Simulation summary

formula	space group	functional	remark	result
monoclinic Cs3Fe2Mn4Sb6	No. 12	DFT-r2SCAN	-	unit cell volume 930.9 Å³; number of formula units Z 2; volume per atom 31.03 Å³
monoclinic Se4Si3	No. 12	PET-OMAD-S (machine-learned potential)	-	unit cell volume 282.1 Å³; number of atoms in the cell 14
tetragonal Ru2SiSn	No. 123	DFT-r2SCAN	-	unit cell volume 57.84 Å³; number of formula units Z 1
orthorhombic Br3Cl3K2S	No. 42	PBEsol+D3(BJ)	-	unit cell volume (36 atoms) 915.7 Å³
hexagonal AlN	No. 187	DFT (LDA)	doubtful: it relaxed to a cell whose proportions differ from the given one's by over 8%	unit cell volume (4 atoms) 44.70 Å³
hexagonal CoCu6Pt	No. 187	DFT-PBEsol	-	unit cell volume (8 atoms) 94.63 Å³; volume per atom 11.83 Å³
rhombohedral Ba2N	No. 166	DFT-PBEsol	-	unit cell volume (hexagonal axes, Z = 3) 299.8 Å³
tetragonal Cd2Te5Zn3	No. 119	DFT-PBEsol	-	unit cell volume 606.0 Å³; number of formula units Z 2; volume per atom 30.30 Å³
hexagonal GeN2Zn	No. 187	optB88-vdW	-	unit cell volume (Z = 1) 54.68 Å³
tetragonal CaLaSb	No. 139	r2SCAN+rVV10	-	unit cell volume 381.4 Å³; number of formula units Z 4
monoclinic F4HgZn	No. 15	DFT-r2SCAN	-	unit cell volume 311.5 Å³; number of formula units Z 4
trigonal AgI	No. 164	r2SCAN+rVV10	-	unit cell volume (4 atoms) 127.5 Å³
tetragonal InN2Sc	No. 123	LAK	-	unit cell volume 49.51 Å³; number of formula units Z 1
tetragonal B2Co2Gd	No. 139	DFT-r2SCAN	-	unit cell volume 120.0 Å³; number of atoms in the cell 10
rhombohedral Cd2Pb2S3Te	No. 160	PET-OMAD-S+D3(BJ) (machine-learned potential)	-	unit cell volume (hexagonal axes) 737.6 Å³; number of formula units Z 3
monoclinic Mo2S3	No. 11	BEEF-vdW	-	unit cell volume 169.1 Å³; number of formula units Z 2; volume per atom 16.91 Å³
CuPt-ordered GaSb0.5As0.5	No. 160	DFT-PBEsol	-	unit cell volume (hexagonal axes) 307.4 Å³; number of atoms in the cell 12; volume per atom 25.62 Å³
livingstonite HgS8Sb4	-	DFT-PBE	-	unit cell volume (104 atoms) 2681 Å³; volume per atom 25.78 Å³
alpha-PbO2-type O2Sn	-	DFT-HSE06	-	unit cell volume 141.5 Å³; number of atoms in the cell 12
tetragonal BCuGaNaO4	No. 82	MACE-MPA-0 (machine-learned potential)	-	unit cell volume 167.4 Å³; number of formula units Z 2
tetragonal SSeSnSr	No. 123	MS0	-	unit cell volume (Z = 1) 111.5 Å³; volume per atom 27.88 Å³
Nb2AsP	Pc	DFT-PBEsol	-	unit cell volume 130.8 Å³; number of formula units Z 2
rhombohedral Co3F6O6Sb4	No. 146	r2SCAN+U+rVV10	-	unit cell volume (hexagonal axes, 57 atoms) 805.4 Å³
ZrGeSi4N8	Pm	GFN1-xTB (tight binding)	doubtful: it relaxed to a cell whose proportions differ from the given one's by over 8%	unit cell volume (14 atoms) 163.3 Å³
hexagonal Fe2Mo	No. 194	DFT-PBEsol	doubtful	unit cell volume (Z = 4) 140.6 Å³
triclinic BaNbO6Ta	No. 2	DFT-r2SCAN	-	unit cell volume (Z = 2) 249.8 Å³
orthorhombic AgAu3La4	No. 25	vdW-DF2	-	unit cell volume 247.9 Å³; number of formula units Z 1
rhombohedral CoGa2Te6V	No. 166	r2SCAN+rVV10	-	unit cell volume (hexagonal axes) 1624 Å³; number of formula units Z 6
monoclinic Cs2GeTe3	No. 12	r2SCAN+rVV10	-	unit cell volume 1056 Å³; number of formula units Z 4
tetragonal AgCuPt2	No. 99	EAM (force field)	-	unit cell volume (4 atoms) 57.91 Å³
rhombohedral AuBrRb2	No. 166	TPSS	-	unit cell volume (hexagonal axes, Z = 3) 540.9 Å³; volume per atom 45.08 Å³
Mo	-	DFT (LDA)	-	unit cell volume 29.98 Å³; number of atoms in the cell 2; volume per atom 14.99 Å³